Calculated properties

* InPS3 [C2/m]: rVV10 lowest zone-center optical phonon frequency (negative if imaginary) -218.0 cm^-1
* C14H24Ag2F4O4S4 [P-1]: r2SCAN+rVV10 shifted to the HSE06 gap 589 nm refractive index along an indicatrix axis inclined at 19° to a 1.70, refractive index (589 nm, 53° from c) 1.74, index of refraction at 33° to the b-axis for a wavelength of 589 nm 1.75
* K2Sm2IrO7 [R-3c]: DFT-r2SCAN (remark: 4f levels left out) ΔE_hull 0.0 meV atom⁻¹, mass density 6.56 g/cm³, net moment of the non-4f electrons 0.00 μB per formula unit, E_form (SOC) -2.313 eV/atom
* Ca2HfZrO6 [P21/c]: DFT-r2SCAN hydrostatic pressure coefficient of the energy gap 12.2 meV/GPa, calculated dE_g/d ln V -2.03 eV, calculated direct-gap volume deformation potential aV -2.03 eV, bulk modulus B 166 GPa
* scheelite LuNbO4 [I41/a]: BLYP volume 12.7 A^3/atom
* rhombohedral barium titanate (11-20)/cubic calcium oxide (100) stack: r2SCAN+rVV10 interfacial work of separation 0.710 J/m², shortest distance across the interface 2.27 angstrom, potential step due to the interface dipole 0.559 eV
* HfZr2Pd4Sb4 [I-42m], electrons: HSE06 + spin-orbit coupling maximum PF/τ at 300 K 12 ×10¹⁰ W/(m K² s), maximum PF/τ at 600 K 37 ×10¹⁰ W/(m K² s), maximum PF/τ at 900 K 64 ×10¹⁰ W/(m K² s)
* Ba4RhP [C2/m]: r2SCAN+rVV10 E_exfol 30.3 meV Å⁻², exfoliation energy per atom 183 meV atom⁻¹, interlayer binding energy for an energetically more favourable stacking 30.7 meV Å⁻²